Computed values

r2SCAN+rVV10 predicts that amorphous Ti0.61Al0.39O1.8 (remark: a learned potential made the glass; this method failed its lab check; its conductivities tend to be low) has a Allen-Feldman thermal conductivity (600 K) of 1.65 W/(m K). r2SCAN, against HSE06's band edges predicts that Se at an interstitial site (Se_i) in beta-SiB3 has a defect's donor level, below the conduction-band bottom of 1.13 eV and a defect's deepest level, from the nearer band edge of 1.05 eV. r2SCAN predicts that Sr2Pt4GeAs3 (space group P-4m2) has a reflectance (450 nm) of 39 %, a reflectance (550 nm) of 45 %, a reflectance (633 nm) of 54 % and a reflectance (650 nm) of 54 %. HSE06 gives Au-site Cu (Cu_Au) in AuPd3Ca2Si4 (space group P-4m2, #115) (substitution level 1/4) a density of states within about 0.4 eV of the Fermi level of 0.377 states/eV per atom. r2SCAN+U gives FeTlSbF6 (space group P1, #1) a site moments (Fe) of 3.37 μB. r2SCAN gives TaLaSr2O6 (space group P21/c, #14) an electron Frohlich coupling of 3.02, an electron polaron binding of 207 meV, an electron polaron mass of 1.7 m_e and a mean longitudinal polar phonon of 66 meV. r2SCAN predicts that TiFe2O5 (space group Cmc21, #36) has a mean field temperature of 804 K, a Curie Weiss temperature of -887 K, a magnon bandwidth of 93 meV and a fastest magnon speed of 36 km/s. HSE06 predicts that the (110) facet of Ti2GeO6 (space group C2/c, #15) (7.7 Å thick film) has a theoretical band gap of 5.32 eV. r2SCAN gives Bi3RhCa3 (space group P21/m, #11) a density of 6.65 g/cm³, an energy above competing phases of 48 meV/atom, a cohesive energy of 3.43 eV/atom and a states at Fermi level of 0.39 per eV per atom. r2SCAN predicts that Ti6Sb2S (space group P-62m, #189) has a states at the Fermi level per eV per atom of its element (Ti 3d) of 1.19, a states at the Fermi level per eV per atom of its element (Sb 5s) of 0.016, a states at the Fermi level per eV per atom of its element (Sb 5p) of 0.12 and a states at the Fermi level per eV per atom of its element (S 3p) of 0.062. r2SCAN predicts that Sn3Zn4Ag4O12 (space group R3m, #160) has a net magnetic moment of 0.00 μB/atom. MACE-MPA-0 (machine-learned potential) predicts that Ru5V4Sc (space group P4/mmm, #123) has a bulk modulus of 125 GPa. r2SCAN+rVV10 predicts that C24H24CuN6O14S2 (space group P-1) has a magnetisation of 0.017 T. r2SCAN gives the (20-1) facet of CuZr2 (space group C2/m, #12) a surface energy of 1.62 J/m2. HSE06 predicts that Ba3CeV2O9 (space group C2) has a sizes of the largest moments within atomic spheres (V) of 0.75 μB. r2SCAN+rVV10 gives tetragonal titanium aluminide (001) on cubic scandium oxide (110) a shortest distance across of 1.98 Å and an interface dipole of 2.63 eV.